Crystal; Space group; Case; Method; Relative weight of the four-phonon channel in the scattering of phonons that carry heat, from HSE06-based Boltzmann transport at 300 K [%]; Λ50 at 300 K (phonon BTE, HSE06) [nm]
AgIn3Sb2Te2; P-4m2; temperature: 300; HSE06; 22.3; 90.2